Q: What does r²SCAN give for rhombohedral CsTe2O6 (space group R-3m) (T/K = 600)?
A: The frequency below which phonons contribute 50% of κL in 100 nm grains is 81 1/cm and the frequency below which phonons contribute 90% of κL in 100 nm grains is 444 1/cm.

Q: What does r²SCAN give for SrSbAsO6 (space group P312) (at 600 K)?
A: The frequency below which phonons contribute 50% of κL in 100 nm grains is 86 1/cm and the frequency below which phonons contribute 90% of κL in 100 nm grains is 298 1/cm.